DFT results

YSn2 in Cmcm by r2SCAN => zero point swelling 0.35 % of volume, volume at 300 K 26.74 Å³/atom, density at 300 K 6.76 g/cm³, static bulk modulus 60 GPa, bulk modulus at 0 K 60 GPa, bulk modulus at 300 K 57 GPa
Mn3InC in #221 by r2SCAN => zero point swelling 0.65 % of volume, volume at 300 K 13.80 Å³/atom, density at 300 K 7.02 g/cm³, static bulk modulus 113 GPa, bulk modulus at 0 K 110 GPa, bulk modulus at 300 K 108 GPa